With SevenNet-l3i5 (machine-learned potential), we obtain for S substituting for P (site 3 of 6) in Ga5BP6 (space group P3m1) (1 in 18) a substitution energy of -0.31 eV. With PBEsol, we obtain for P(O) (2-fold site) in BiSi2NbO8 (space group I-4m2) (on 1 of 24 sublattice sites) a substitution energy of 6.51 eV. Calculations on Re(Cr) in hexagonal CrSi2 (on 1 of 9 sublattice sites) with r2SCAN yield a substitution energy of 0.46 eV. Calculations on C(N) (next to 3 Ti and 3 V) in vanadium zirconium titanium nitride VZrTiN3 (space group P3m1) (on 1 of 12 sublattice sites) with PET-OMAD-S (machine-learned potential) yield a substitution energy of 1.28 eV.